## SnPbCa2Te4 (R-3m)
DFT (r2SCAN) results
magnetization M: 0.0 μ_B/atom

## SiSe2F5 (C2/m)
MS-B86bl results
remark: doubtful: it includes the strain energy of another functional's geometry
formation enthalpy: -2.0 eV/atom

## In3AgY6 (P2_1/m)
DFT (r2SCAN) results
formation enthalpy: -0.4 eV/atom

## GaAgCs2Cl6 (Fm-3m)
r2SCAN+rVV10 results
Ga 4p orbital occupancy per atom: 1.5
Cl 3p orbital occupancy per atom: 5.6
occupied Cl 3p band center relative to the valence band maximum: -2.08 eV

## amorphous Ga34In34Sn32 oxide
r2SCAN with HSE06's shift results
remark: a learned potential made the glass
index of refraction at 633 nm: 2.049

## CuInSiS4 (I-4), -1% biaxial strain in the (001) plane
hybrid DFT (HSE06) results
computed minimum vertical band gap: 2.853 eV

## WRu (Pm-3m)
DFT (LDA) results
remark: doubtful
volume per atom: 15 Å3/atom

## dipotassium rhodizonate (KC3O3)
DFT (r2SCAN) results
average atomic basin volume of potassium from Bader analysis: 19.8 Å³
average atomic basin volume of carbon from Bader analysis: 7.9 Å³
average atomic basin volume of oxygen from Bader analysis: 17.4 Å³